Computed values

ordered Cd0.25Zn0.5Hg0.25Te (I-4) by r2SCAN => conventional cell volume (16 atoms) 507.8 Å³